First-principles data

Formula  Space group  Method  Magnetic moment [μ_B/atom]
Mo₂Si₄O₇(PO₄)₄  P1̄, #2  r2SCAN+U  0.00
SnN₂O₆  P2₁, #4  r2SCAN+rVV10  0.00
SrLa₂Ir  R3m, #160  r2SCAN meta-GGA  0.00
SrCrO₂  P4/mmm, #123  PBE0  0.00
Hf₄MnCu  P4/mmm, #123  DFT (PBEsol)  0.07
TiCoNi  Imma, #74  TM  0.19
Li₂Zn₄O₅  I4̄, #82  r2SCAN meta-GGA  0.00
Zr₂CrB₆  P6/mmm, #191  r2SCAN meta-GGA  0.25